DFT results

- GaInN₂ (P4̄m2): DFT (PBEsol) lowest q = 0 optical phonon frequency ν_opt (minus sign if imaginary) 91.10 1/cm, directionally averaged lattice thermal conductivity κ_L at 300 K 66.01 W m-1 K-1, basal-plane (⊥ c) lattice thermal conductivity at T = 300 K 74.56 W m-1 K-1, lattice thermal conductivity κ_L along c at 300 K 48.91 W m-1 K-1, orientation-averaged phonon thermal conductivity at 300 K for isotopically pure material 69.74 W m-1 K-1